crystal	space group	method	plasma energy ħω_p [eV]	Fermi-surface rms average of vF [×10⁵ m/s]	ρλ [×10⁻¹⁶ Ω m²]	minimum plasma energy ħω_p [eV]	Drude plasma energy (maximum over directions) [eV]	best-axis ρλ [×10⁻¹⁶ Ω m²]
ZrW4Mo5	P4/mmm	r2SCAN	5.25	6.17	12.1	4.20	5.71	10.4